r2SCAN predicts that rhombohedral Cu$_8$In$_3$Sn (space group R3m, no. 160) has a volume of the conventional unit cell (hexagonal axes) of 531.0 Å³ and a number of atoms in the cell of 36.
PET-OMAD-S (machine-learned potential) predicts that orthorhombic CaRuZn (space group Imma, no. 74) has a volume of the unit cell of 210.2 Å³, a number of formula units Z of 4 and a volume per atom of 17.52 Å³.
PBE+D3 gives natrite (Na$_2$CO$_3$) a unit cell volume of 277.7 Å³ and a number of atoms in the cell of 24.
r2SCAN predicts that orthorhombic CaInBr$_3$ (space group Cmcm, no. 63) has a cell volume of 656.4 Å³ and a number of formula units Z of 4.
MACE-MPA-0 (machine-learned potential) gives monoclinic Pb$_6$SnS$_3$Se$_4$ (space group Cm, no. 8) a cell volume (28 atoms) of 802.7 Å³.
PET-OMat-S (machine-learned potential) predicts that cubic CeB$_6$ (space group Pm$\bar{3}$m, no. 221) has a unit cell volume (7 atoms) of 69.97 Å³ and a volume per atom of 9.996 Å³.
r2SCAN gives rhombohedral Pb$_4$ZnSeTe$_4$ (space group R3m, no. 160) a unit cell volume (hexagonal axes) of 978.2 Å³ and a number of formula units Z of 3.
HSE06+D3 gives triclinic C$_{10}$H$_{12}$N$_2$O$_8$Se$_2$ (space group P$\bar{1}$, no. 2) a unit cell volume (34 atoms) of 376.5 Å³ and a volume per atom of 11.07 Å³.
r2SCAN gives tetragonal CrRh$_5$Al$_4$ (space group P4/mmm, no. 123) a unit cell volume (Z = 1) of 133.6 Å³.
vdW-DF2 gives Si2PN (space group P2/m) a conventional cell volume (8 atoms) of 141.4 Å³.
r2SCANh predicts that orthorhombic Na$_2$W$_2$O$_7$ (space group Cmce, no. 64) has a cell volume of 1256 Å³ and a number of formula units Z of 8.
PET-OMat-S (machine-learned potential) gives cubic Mn$_4$GeS$_8$ (space group F$\bar{4}$3m, no. 216) a unit cell volume of 852.3 Å³ and a number of atoms in the cell of 52.
r2SCAN gives Co5Ga4Sb2 (space group C2/m) a unit-cell volume (Z = 2) of 330.7 Å³.
r2SCAN predicts that cubic LuIrH$_3$ (space group Pm$\bar{3}$m, no. 221) has a cell volume V (5 atoms) of 47.70 Å³ and a volume per atom of 9.540 Å³.
SG4 gives tetragonal ThCuAsO (space group P4/nmm, no. 129) a unit cell volume of 128.4 Å³ and a number of atoms in the cell of 8.
r2SCAN gives trigonal MgSnTeO$_6$ (space group P$\bar{3}$1c, no. 163) a cell volume (Z = 2) of 211.0 Å³ and a volume per atom of 11.72 Å³.
EAM (force field) gives trigonal Fe$_3$Co$_4$Pd$_3$ (space group P3m1, no. 156) a unit-cell volume of 126.2 Å³ and a number of atoms in the cell of 10.
MACE-MPA-0 (machine-learned potential) gives ordered In<sub>0.25</sub>Ga<sub>0.25</sub>Al<sub>0.5</sub>N (space group P3m1) a unit cell volume of 97.13 Å³ and a number of atoms in the cell of 8.
EAM (force field) predicts that cubic ZrMg (space group Pm$\bar{3}$m, no. 221) has a unit-cell volume of 43.18 Å³ and a number of atoms in the cell of 2.
PBEsol predicts that CrWN2 (space group P-3m1) has a volume of the unit cell of 35.91 Å³ and a number of atoms in the cell of 4.
PBEsol gives cubic MgAg$_2$Zn (space group Fm$\bar{3}$m, no. 225) a cell volume of 259.2 Å³ and a number of formula units Z of 4.
MACE-MPA-0 (machine-learned potential) predicts that cubic CdBi$_3$N (space group Pm$\bar{3}$m, no. 221) has a cell volume of 126.6 Å³ and a number of formula units Z of 1.
r2SCAN gives Be6Nb2VN9 (space group Cm) a unit cell volume of 331.2 Å³ and a number of formula units Z of 2.
r2SCAN predicts that ScZr3Ru4 (space group R-3m) has a unit cell volume (hexagonal axes) of 409.7 Å³ and a number of formula units Z of 3.